First-principles data

We ran PBE on CaZrS$_{3}$ (calcium zirconium sulfide) in #155 and found that its unit-cell volume (hexagonal axes) is 722.3 Å³, its number of atoms in the cell is 30 and its volume per atom is 24.08 Å³.
We ran PET-OMat-S (machine-learned potential) on Co$_{3}$Ru$_{2}$Si$_{10}$ in #166 and found that its volume of the conventional unit cell (hexagonal axes, Z = 3) is 620.8 Å³.
We ran PBEsol on NPSc$_{2}$ in #123 and found that its unit-cell volume (4 atoms) is 59.23 Å³.
We ran optB88-vdW on AsCuK$_{2}$PRb$_{3}$ in #160 and found that its conventional cell volume (hexagonal axes, 24 atoms) is 762.5 Å³ and its volume per atom is 31.77 Å³.
When Ag$_{8}$BiCs$_{20}$Cu$_{2}$Ta$_{9}$Te$_{40}$ in #22 is calculated with r²SCAN+rVV10, the volume of the conventional unit cell is 12780 Å³ and the number of atoms in the cell is 320.
When NiV$_{8}$ in #139 is calculated with PBEsol, the unit cell volume is 226.9 Å³, the number of formula units Z is 2 and the volume per atom is 12.61 Å³.
When Ca$_{2}$O$_{6}$PbSn in #123 is calculated with PBE, the unit cell volume is 143.8 Å³ and the number of atoms in the cell is 10.
We ran PBEsol on Zr2NbB6 in R-3m and found that its unit-cell volume (hexagonal axes) is 261.8 Å³ and its number of formula units Z is 3.
When CoNiO$_{6}$Sr$_{2}$ in #12 is calculated with r2SCAN, the cell volume (40 atoms) is 457.6 Å³ and the volume per atom is 11.44 Å³.
We ran r²SCAN+rVV10 on HfNb3Se2 in Cm and found that its unit cell volume (Z = 6) is 729.0 Å³ and its volume per atom is 20.25 Å³.
When Tl3YAc2S6 in C2/m is calculated with r²SCAN+rVV10, the conventional cell volume is 698.4 Å³ and the number of atoms in the cell is 24.
When N$_{4}$NbTa$_{3}$ in #8 is calculated with r2SCAN, the cell volume V is 170.4 Å³, the number of formula units Z is 2 and the volume per atom is 10.65 Å³.
We ran r2SCAN on Cd$_{2}$Hg$_{2}$SSe$_{3}$ in #156 and found that its unit cell volume is 226.6 Å³ and its number of formula units Z is 1.
We ran PBEsol on IrTa$_{4}$ in #87 and found that its conventional cell volume is 168.1 Å³ and its number of atoms in the cell is 10.
We ran r2SCAN on B$_{10}$Ni$_{11}$Ta$_{12}$ in #187 and found that its unit cell volume is 385.4 Å³, its number of atoms in the cell is 33 and its volume per atom is 11.68 Å³.
When InIrMn$_{2}$ in #216 is calculated with AM05 (remark: not the ground state), the unit cell volume is 240.7 Å³, the number of formula units Z is 4 and the volume per atom is 15.04 Å³.